PuLiCs2At6 (Fm-3m) by r2SCAN+rVV10 => energy above hull 37 meV/atom, states at Fermi level 1.02 per eV per atom, unenhanced Sommerfeld coefficient 24.0 mJ/(mol K²), density 6.34 g/cm³, formation energy with spin-orbit coupling -1.208 eV/atom
Eu2Rh3Ga9 (Cmcm) by r2SCAN meta-GGA => energy above hull 0.0 meV/atom, cohesive energy 3.99 eV/atom, states at Fermi level 0.53 per eV per atom, unenhanced Sommerfeld coefficient 17.5 mJ/(mol K²), density 8.62 g/cm³
AuZn6Ga (P-1) by r2SCAN meta-GGA => energy above hull 59 meV/atom, cohesive energy 1.92 eV/atom, states at Fermi level 0.24 per eV per atom, unenhanced Sommerfeld coefficient 4.56 mJ/(mol K²), density 8.65 g/cm³, formation energy with spin-orbit coupling -0.036 eV/atom
iridium zinc boride (Ir3ZnB2) (Pmma) by r2SCAN meta-GGA => energy above hull 17 meV/atom, cohesive energy 6.16 eV/atom, states at Fermi level 0.29 per eV per atom, unenhanced Sommerfeld coefficient 4.02 mJ/(mol K²), density 15.55 g/cm³, formation energy with spin-orbit coupling -0.269 eV/atom
Ce2Rh3Be (R-3m) by r2SCAN meta-GGA => energy above hull 0.0 meV/atom, cohesive energy 5.44 eV/atom, states at Fermi level 0.76 per eV per atom, unenhanced Sommerfeld coefficient 10.74 mJ/(mol K²), density 9.79 g/cm³
Ni6ZnAl (P-6m2) by r2SCAN meta-GGA => energy above hull 25 meV/atom, cohesive energy 4.37 eV/atom, states at Fermi level 0.63 per eV per atom, unenhanced Sommerfeld coefficient 11.76 mJ/(mol K²), density 8.37 g/cm³
intermetallic SrMg2Zn2Ga2 (R-3m) by r2SCAN meta-GGA => energy above hull 12 meV/atom, cohesive energy 2.30 eV/atom, states at Fermi level 0.24 per eV per atom, unenhanced Sommerfeld coefficient 3.99 mJ/(mol K²), density 4.55 g/cm³
intermetallic Y5NiPb3 (P6_3/mcm) by r2SCAN meta-GGA => energy above hull 20 meV/atom, cohesive energy 4.42 eV/atom, states at Fermi level 0.74 per eV per atom, unenhanced Sommerfeld coefficient 15.75 mJ/(mol K²), density 7.68 g/cm³, formation energy with spin-orbit coupling -0.686 eV/atom
cesium lithium nickel iodide (Cs2LiNiI6) (P-3m1) by r2SCAN+U+rVV10 => energy above hull 50 meV/atom, states at Fermi level 0.36 per eV per atom, unenhanced Sommerfeld coefficient 8.4 mJ/(mol K²), density 4.89 g/cm³, formation energy with spin-orbit coupling -1.037 eV/atom
intermetallic La2Co3Ru (Cm) by r2SCAN meta-GGA => energy above hull 151 meV/atom, cohesive energy 4.73 eV/atom, states at Fermi level 0.74 per eV per atom, unenhanced Sommerfeld coefficient 10.38 mJ/(mol K²), density 8.72 g/cm³
intermetallic FeNi3 (Pnma) by r2SCAN meta-GGA => energy above hull 87 meV/atom, cohesive energy 4.70 eV/atom, states at Fermi level 0.77 per eV per atom, unenhanced Sommerfeld coefficient 7.24 mJ/(mol K²), density 8.87 g/cm³
intermetallic La4TiSn8 (Pmm2) by r2SCAN meta-GGA => energy above hull 77 meV/atom, cohesive energy 4.22 eV/atom, states at Fermi level 0.51 per eV per atom, unenhanced Sommerfeld coefficient 15.5 mJ/(mol K²), density 6.80 g/cm³, formation energy with spin-orbit coupling -0.648 eV/atom
Cu4La2Ge3As (P4mm) by r2SCAN meta-GGA => energy above hull 32 meV/atom, cohesive energy 4.43 eV/atom, states at Fermi level 0.15 per eV per atom, unenhanced Sommerfeld coefficient 3.4 mJ/(mol K²), density 7.55 g/cm³
yttrium copper zinc silicide (YCuZnSi2) (I-4m2) by r2SCAN meta-GGA => energy above hull 41 meV/atom, cohesive energy 4.27 eV/atom, states at Fermi level 0.26 per eV per atom, unenhanced Sommerfeld coefficient 3.10 mJ/(mol K²), density 5.59 g/cm³
sodium thallium uranium sulfide (NaTl3U2S6) (C2/m) by r2SCAN+rVV10 => energy above hull 38 meV/atom, cohesive energy 4.47 eV/atom, states at Fermi level 0.33 per eV per atom, unenhanced Sommerfeld coefficient 9.2 mJ/(mol K²), density 6.88 g/cm³, formation energy with spin-orbit coupling -1.216 eV/atom
Nb5Pt3O (P63/mcm) by r2SCAN meta-GGA => energy above hull 26 meV/atom, cohesive energy 6.75 eV/atom, states at Fermi level 0.74 per eV per atom, unenhanced Sommerfeld coefficient 15.57 mJ/(mol K²), density 12.69 g/cm³, formation energy with spin-orbit coupling -0.967 eV/atom
Sc2MgAl (P4/mmm) by r2SCAN meta-GGA => energy above hull 27 meV/atom, cohesive energy 3.61 eV/atom, states at Fermi level 0.58 per eV per atom, unenhanced Sommerfeld coefficient 5.44 mJ/(mol K²), density 2.78 g/cm³
yttrium tin nitride (Y4Sn2N) (I4/mmm) by r2SCAN meta-GGA => energy above hull 40 meV/atom, cohesive energy 5.12 eV/atom, states at Fermi level 0.75 per eV per atom, unenhanced Sommerfeld coefficient 12.46 mJ/(mol K²), density 5.73 g/cm³, formation energy with spin-orbit coupling -1.148 eV/atom
Cr3CP (Cmcm) by r2SCAN meta-GGA => energy above hull 9 meV/atom, cohesive energy 4.53 eV/atom, states at Fermi level 0.23 per eV per atom, unenhanced Sommerfeld coefficient 2.75 mJ/(mol K²), density 5.86 g/cm³
intermetallic BaAu2InSn (P4/nmm) by r2SCAN meta-GGA => energy above hull 23 meV/atom, cohesive energy 3.54 eV/atom, states at Fermi level 0.52 per eV per atom, unenhanced Sommerfeld coefficient 6.15 mJ/(mol K²), density 9.59 g/cm³, formation energy with spin-orbit coupling -0.643 eV/atom
lanthanum platinum antimonide (La2Pt6Sb) (C2/m) by r2SCAN meta-GGA => energy above hull 48 meV/atom, cohesive energy 5.89 eV/atom, states at Fermi level 0.39 per eV per atom, unenhanced Sommerfeld coefficient 8.28 mJ/(mol K²), density 14.41 g/cm³, formation energy with spin-orbit coupling -0.909 eV/atom
NiUPN (P4/nmm) by r2SCAN meta-GGA => energy above hull 0.0 meV/atom, cohesive energy 5.85 eV/atom, states at Fermi level 0.71 per eV per atom, unenhanced Sommerfeld coefficient 6.72 mJ/(mol K²), density 10.08 g/cm³, formation energy with spin-orbit coupling -1.305 eV/atom
dysprosium iridium silicide (Dy5Ir4Si10) (P4/mbm) by r2SCAN meta-GGA (remark: 4f levels left out) => energy above hull 30 meV/atom, states at Fermi level 0.35 per eV per atom, unenhanced Sommerfeld coefficient 15.6 mJ/(mol K²), density 9.17 g/cm³, formation energy with spin-orbit coupling -0.949 eV/atom
intermetallic Cu2AuAl2 (C2/m) by r2SCAN meta-GGA => energy above hull 72 meV/atom, cohesive energy 3.92 eV/atom, states at Fermi level 0.20 per eV per atom, unenhanced Sommerfeld coefficient 2.35 mJ/(mol K²), density 9.05 g/cm³, formation energy with spin-orbit coupling -0.258 eV/atom